Computed values

According to PET-OMat-S (machine-learned potential), Ta2AlSn3 (Fmm2) (remark: doubtful: the cell and its end members may not have kept one structure) has an energy of mixing from TaSn2 and TaAl2 in the I4/mcm structure of 54.26 meV/atom.